At the r2SCAN level, Mn2ZnAl (#225) shows a net moment of 6.94 μB/formula unit.
At the PBEsol+SOC level, NaAc2RuSe6 (#225) (remark: not the ground state) shows a net moment of 1.58 μB/formula unit.
At the r2SCAN level, HoPdSn (#189) (remark: 4f moments left out) shows a net moment of 0.00 μB/formula unit.
According to PBEsol, Rh2TiGa (#12) has a net moment of 0.00 μB/formula unit.
According to HSE06, ZrTaCoSi2 (#22) (remark: another spin order may be lower) has a net moment of 2.24 μB/formula unit.
According to r2SCAN, parkerite-type Rh3Bi2S2 has a net moment of 0.00 μB/formula unit.
According to r2SCAN, NaCr2F6 (#15) has a net moment of 7.00 μB/formula unit.
According to revTPSS, TiRh (P4/mmm) has a net moment of 0.00 μB/formula unit.